First-principles data

LiC2Se2 (space group C2/m, #12) by DFT-LDA → conventional cell volume 375.7 Å³, number of atoms in the cell 20
Al4P3As (space group P3m1) by SevenNet-l3i5+D3(BJ) (machine-learned potential) → conventional cell volume 166.4 Å³, number of formula units Z 1, volume per atom 20.80 Å³
GaBiPbTe4 (space group I-4m2, #119) by r²SCAN → conventional cell volume 483.9 Å³, number of atoms in the cell 14, volume per atom 34.57 Å³
FeSi-type RuSi (space group P2_13, #198) by GGA-PBE → conventional cell volume 106.1 Å³, number of atoms in the cell 8